First-principles data

1. AsCl2F7 (space group P1): r²SCAN+D4 volume of the conventional unit cell 178.4 Å³, number of atoms in the cell 10, volume per atom 17.84 Å³
2. ordered Ge0.75Sn0.25 (space group R3m): SevenNet-l3i5 (machine-learned potential) volume of the conventional unit cell (hexagonal axes, 12 atoms) 316.0 Å³
3. B2CNi2Y (space group I4/mmm): PBEsol volume of the conventional unit cell 126.7 Å³, number of formula units Z 2, volume per atom 10.56 Å³
4. ZnAuInO4 (space group R3m): MACE-MPA-0 (machine-learned potential) volume of the conventional unit cell (hexagonal axes) 285.0 Å³, number of atoms in the cell 21
5. N3SnSr2Y (space group P2_1/m): r²SCAN volume of the conventional unit cell (28 atoms) 516.6 Å³
6. NbO (space group Pm-3m): r²SCAN volume of the conventional unit cell 75.05 Å³, number of atoms in the cell 6
7. KN2P (space group Fd-3m): HSE06 volume of the conventional unit cell (32 atoms) 405.3 Å³, volume per atom 12.67 Å³
8. CrHfN5Ti3 (space group I4mm): PBEsol volume of the conventional unit cell (20 atoms) 193.6 Å³, volume per atom 9.681 Å³
9. BaGa3Li2 (space group Cmcm): r²SCAN volume of the conventional unit cell (24 atoms) 505.7 Å³, volume per atom 21.07 Å³
10. Co5Cr3O16 (space group Cm): r²SCAN+U volume of the conventional unit cell 466.6 Å³, number of formula units Z 2, volume per atom 9.720 Å³
11. Ba2Ga10Ir3Rh (space group Cm): MACE-MPA-0 (machine-learned potential) volume of the conventional unit cell 664.1 Å³, number of atoms in the cell 32
12. RbAgCuF6 (space group C2/c): r²SCAN volume of the conventional unit cell 551.5 Å³, number of formula units Z 4
13. SrMgYWO6 (space group Cm): r²SCAN volume of the conventional unit cell (Z = 2) 257.2 Å³
14. AlLa2 (space group P4/mmm): MACE-MPA-0 (machine-learned potential) volume of the conventional unit cell (6 atoms) 183.1 Å³
15. TiCoAl2 (space group P3m1): PBE volume of the conventional unit cell (4 atoms) 58.73 Å³
16. AlAs2B3N2 (space group R3m): GFN1-xTB (tight binding) volume of the conventional unit cell (hexagonal axes) 264.5 Å³, number of atoms in the cell 24, volume per atom 11.02 Å³
17. HfTi2SiO8 (space group Imm2): HSE06 volume of the conventional unit cell 243.8 Å³, number of atoms in the cell 24
18. GaInO8W2 (space group Imm2): HISS volume of the conventional unit cell (24 atoms) 266.1 Å³
19. CoFe2 (space group Cmmm): r²SCAN volume of the conventional unit cell 137.0 Å³, number of atoms in the cell 12
20. Cd2Mg3Se6Zn (space group P-4m2): PBEsol volume of the conventional unit cell 313.5 Å³, number of atoms in the cell 12
21. zinc-blende BeS (space group F-43m): BLYP volume of the conventional unit cell (Z = 4) 119.8 Å³, volume per atom 14.97 Å³
22. CrFe3Na4O8 (space group P-1): PBE+U volume of the conventional unit cell 174.7 Å³, number of atoms in the cell 16
23. ordered Ga0.5Al0.5Sb (space group P3m1): PBEsol volume of the conventional unit cell (4 atoms) 115.8 Å³
24. CdCuO2 (space group P4/mmm): vdW-DF-C09 volume of the conventional unit cell 45.67 Å³, number of formula units Z 1